DFT results

formula; space group; system; theory; result
Mg5Pd3; I4/mcm; -; r²SCAN; "mean atoms-in-molecules (AIM) basin volume for Mg 6.6 Å3; mean atoms-in-molecules (AIM) basin volume for Pd 35.9 Å3"
Li3LaAs2; P-3m1; at 300 K; r²SCAN; "median phonon mean free path for heat conduction 22 nm; median group speed of heat-conducting phonon modes 2.6 km/s; median phonon lifetime (heat-carrying modes) 8.4 ps"
tetragonal SiGe7; P-4m2, #115; -3% uniaxial deformation along [110]; PET-OMAD-S (machine-learned potential); "strain energy 4.777 meV per atom; axial stress under uniaxial loading (tensile positive) -2.225 GPa"
GaHfSe3; R-3; -; HSE06; "calculated Eg (direct) 1.48 eV; calculated band-gap energy (incl. SOC) 1.18 eV"
monoclinic intermetallic YCo2Sn2; P21/m, #11; -; r²SCAN; max. atomic-sphere spin moment ms 1.43 μB
monoclinic sodium manganese selenide (Na3Mn2Se4); C2/c, #15; -; r²SCAN+rVV10; "me* (DOS) 4.7 m_e; electron effective density of states (Nc) at 300 K 2.6e+20 cm⁻³; CB1–CB2 separation within the CBM spin channel 0.02 eV; mh* 8.8 m_e; valence-band density-of-states effective mass 9.3 m_e; VB effective density of states at 300 K 7.1e+20 cm⁻³"
monoclinic Bi2InO4F; C2/m, #12; (001)-plane biaxial strain: -0.8%; r²SCAN; "longest O–neighbour distance in the first coordination sphere 2.509 Å; strain component in the direction normal to (001) 0.606 %"
monoclinic bismuth molybdenum oxide (Bi14Mo5O36); C2, #5; -; r²SCAN; "O 2p electron count per atom (filled states) 4.9; band center ε_2p − E_VBM of occupied O states -2.52 eV"
cubic potassium plutonium chloride (KPu4Cl12); Im-3, #204; -; r²SCAN+rVV10; "saturation magnetization 0.45 T; P(EF) 100 %"
kesterite-type Ag2ZnGeSe4; -; selenium-site fluorine (FSe); HSE06; "(+/-) transition level above the valence band 1.13 eV; (+/-) transition level below the conduction band 0.12 eV"
hexagonal V4CP2(10-10) surface; P-62m, #189; terminated by V over V and V; r²SCAN; E_vac − EF 4.0 eV
R-3m CdCN2(11-20) on Pmn21 Ag3PS4(100); -; -; r²SCAN+rVV10; "W_sep 0.565 J/m2; closest atomic contact across the interface 2.12 Å; interfacial dipole -0.129 eV"
orthorhombic intermetallic La2Pd9Al16; Immm, #71; -; r²SCAN; ρλ along the worst axis 48.6 ×10⁻¹⁶ Ω m²
NbCrN; P4/nmm; +2% uniaxial strain along [001], other dimensions held; MACE-MPA-0 (machine-learned potential); frequency of the lowest Γ-point optical mode (negative values denote imaginary frequencies) 117.5 1/cm
rhombohedral sodium cobalt manganese sulfide (Na3CoMn3S8); R-3m, #166; -; r²SCAN; "Co 3d electron count per atom (filled states) 7.6; mean energy of the filled cobalt 3d states measured from the Fermi level -1.97 eV; Mn 3d electron count per atom (filled states) 5.2; mean energy of the filled manganese 3d states measured from the Fermi level -3.67 eV; S 3p electron count per atom (filled states) 4.8; mean energy of the filled sulfur 3p states measured from the Fermi level -3.46 eV"
zinc-blende ZnPo; -; -; PBEsol+SOC; formation energy from the elements -0.1 eV per atom